Task: estimate the r2SCAN result for SrPt2Ga5 (Immm).
Answer: reflectivity at 450 nm 59 %, reflectivity at 550 nm 63 %, reflectivity at 633 nm 67 % and reflectivity at 650 nm 67 %

Q: What does r2SCAN give for Zr3Mn2Cu (P4/mmm)?
A: The reflectivity at 450 nm is 44 %, the reflectivity at 550 nm is 50 %, the reflectivity at 633 nm is 53 % and the reflectivity at 650 nm is 54 %.

Task: estimate the r2SCAN result for La2In8Sn (P4/mmm).
Answer: reflectivity at 450 nm 69 %, reflectivity at 550 nm 71 %, reflectivity at 633 nm 73 % and reflectivity at 650 nm 73 %

Task: estimate the r²SCAN+rVV10 result for ScTe2 (Cmcm).
Answer: reflectivity at 450 nm 36 %, reflectivity at 550 nm 42 %, reflectivity at 633 nm 42 % and reflectivity at 650 nm 42 %

Q: What does r2SCAN give for Pd7Bi2SbAs2 (I4/mmm)?
A: The reflectivity at 450 nm is 64 %, the reflectivity at 550 nm is 66 %, the reflectivity at 633 nm is 68 % and the reflectivity at 650 nm is 67 %.

Task: estimate the r2SCAN result for YPt10Bi (Pmmm).
Answer: reflectivity at 450 nm 59 %, reflectivity at 550 nm 63 %, reflectivity at 633 nm 64 % and reflectivity at 650 nm 64 %

Task: estimate the r2SCAN result for Sc2RhGe3 (Cm).
Answer: reflectivity at 450 nm 54 %, reflectivity at 550 nm 55 %, reflectivity at 633 nm 55 % and reflectivity at 650 nm 55 %

Task: estimate the r2SCAN result for Mg3RhAg2 (P4/mmm).
Answer: reflectivity at 450 nm 59 %, reflectivity at 550 nm 71 %, reflectivity at 633 nm 76 % and reflectivity at 650 nm 77 %

Q: What does r2SCAN give for AgCu8Se6 (R-3)?
A: The reflectivity at 450 nm is 30 %, the reflectivity at 550 nm is 25 %, the reflectivity at 633 nm is 22 % and the reflectivity at 650 nm is 24 %.

Q: What does r2SCAN give for Ti6CrIr5 (Cmmm)?
A: The reflectivity at 450 nm is 53 %, the reflectivity at 550 nm is 59 %, the reflectivity at 633 nm is 59 % and the reflectivity at 650 nm is 58 %.

Task: estimate the r2SCAN result for Ag2Te (P212121).
Answer: reflectivity at 450 nm 44 %, reflectivity at 550 nm 46 %, reflectivity at 633 nm 47 % and reflectivity at 650 nm 47 %

Q: What does r2SCAN give for V11Pt (Immm)?
A: The reflectivity at 450 nm is 54 %, the reflectivity at 550 nm is 55 %, the reflectivity at 633 nm is 59 % and the reflectivity at 650 nm is 60 %.

Q: What does r²SCAN+rVV10 give for Sc3Sb2Te (Immm)?
A: The reflectivity at 450 nm is 41 %, the reflectivity at 550 nm is 38 %, the reflectivity at 633 nm is 37 % and the reflectivity at 650 nm is 36 %.

Q: What does r2SCAN give for ScSn (Cmcm)?
A: The reflectivity at 450 nm is 46 %, the reflectivity at 550 nm is 40 %, the reflectivity at 633 nm is 45 % and the reflectivity at 650 nm is 46 %.

Q: What does r2SCAN give for Li7Pb2 (P-3m1)?
A: The reflectivity at 450 nm is 40 %, the reflectivity at 550 nm is 35 %, the reflectivity at 633 nm is 56 % and the reflectivity at 650 nm is 58 %.

Task: estimate the r2SCAN result for Y3Ni2 (Cmmm).
Answer: reflectivity at 450 nm 53 %, reflectivity at 550 nm 54 %, reflectivity at 633 nm 59 % and reflectivity at 650 nm 59 %

Task: estimate the r2SCAN result for ZrCoCu (Cmcm).
Answer: reflectivity at 450 nm 61 %, reflectivity at 550 nm 61 %, reflectivity at 633 nm 60 % and reflectivity at 650 nm 60 %

Q: What does r²SCAN+rVV10 give for LaBiS (P4/nmm)?
A: The reflectivity at 450 nm is 33 %, the reflectivity at 550 nm is 46 %, the reflectivity at 633 nm is 43 % and the reflectivity at 650 nm is 46 %.

Task: estimate the r2SCAN result for ZrPtGa2 (Cmcm).
Answer: reflectivity at 450 nm 54 %, reflectivity at 550 nm 49 %, reflectivity at 633 nm 53 % and reflectivity at 650 nm 53 %

Q: What does r2SCAN give for Ba2Au7Ga2 (C2/m)?
A: The reflectivity at 450 nm is 49 %, the reflectivity at 550 nm is 51 %, the reflectivity at 633 nm is 55 % and the reflectivity at 650 nm is 55 %.

Q: What does r2SCAN give for YMg3Ru (P2_1/m)?
A: The reflectivity at 450 nm is 57 %, the reflectivity at 550 nm is 58 %, the reflectivity at 633 nm is 60 % and the reflectivity at 650 nm is 60 %.

Q: What does r2SCAN give for CaPd2Ga3 (P6/mmm)?
A: The reflectivity at 450 nm is 39 %, the reflectivity at 550 nm is 55 %, the reflectivity at 633 nm is 64 % and the reflectivity at 650 nm is 65 %.

Q: What does r2SCAN give for BaRhIn5 (P4/mmm)?
A: The reflectivity at 450 nm is 56 %, the reflectivity at 550 nm is 65 %, the reflectivity at 633 nm is 70 % and the reflectivity at 650 nm is 70 %.

Q: What does r2SCAN give for Sc2NiAl (P4/mmm)?
A: The reflectivity at 450 nm is 49 %, the reflectivity at 550 nm is 46 %, the reflectivity at 633 nm is 49 % and the reflectivity at 650 nm is 48 %.

Task: estimate the r²SCAN+U result for YCr2O6 (P-31m).
Answer: reflectivity at 450 nm 15 %, reflectivity at 550 nm 16 %, reflectivity at 633 nm 19 % and reflectivity at 650 nm 20 %

Task: estimate the r2SCAN result for Ti2Zn3Ga3 (Pmmm).
Answer: reflectivity at 450 nm 48 %, reflectivity at 550 nm 52 %, reflectivity at 633 nm 50 % and reflectivity at 650 nm 50 %

Q: What does r2SCAN give for Y7Ge3N2 (Cmmm)?
A: The reflectivity at 450 nm is 42 %, the reflectivity at 550 nm is 39 %, the reflectivity at 633 nm is 40 % and the reflectivity at 650 nm is 40 %.

Task: estimate the r2SCAN result for Sc5Ni2 (C2/c).
Answer: reflectivity at 450 nm 47 %, reflectivity at 550 nm 51 %, reflectivity at 633 nm 54 % and reflectivity at 650 nm 55 %

Task: estimate the r2SCAN result for Y3PdAl3Sn2 (P-62m).
Answer: reflectivity at 450 nm 52 %, reflectivity at 550 nm 48 %, reflectivity at 633 nm 50 % and reflectivity at 650 nm 51 %

Q: What does r2SCAN give for Ti2Pd4Pt (C2/m)?
A: The reflectivity at 450 nm is 59 %, the reflectivity at 550 nm is 57 %, the reflectivity at 633 nm is 57 % and the reflectivity at 650 nm is 57 %.

Q: What does r2SCAN give for LaMg4Rh (Pmma)?
A: The reflectivity at 450 nm is 54 %, the reflectivity at 550 nm is 58 %, the reflectivity at 633 nm is 64 % and the reflectivity at 650 nm is 65 %.

Q: What does r2SCAN give for TaNbZn (Cmmm)?
A: The reflectivity at 450 nm is 57 %, the reflectivity at 550 nm is 57 %, the reflectivity at 633 nm is 58 % and the reflectivity at 650 nm is 58 %.